{"formula": "ScTi₃N₅", "sg": "Cm, monoclinic", "xc": "derived from r2SCAN and from the RPA on formation and cohesion (on PBEsol's orbitals)", "formation energy difference (RPA − DFT) [eV per atom]": 0.24}